formula	symmetry	system	method	work function [eV]
Ti5NbPt2	P-4m2	(001) surface, ending in Nb over Ti2Pt	r2SCAN	3.77